DFT results

1. orthorhombic IrCoZn6 [Pmm2, no. 25]: DFT-HSE06 unit cell volume (8 atoms) 107.2 Å³, volume per atom 13.40 Å³